Calculated properties

- B2 TiCo: TPSS volume of the unit cell (Z = 1) 25.93 Å³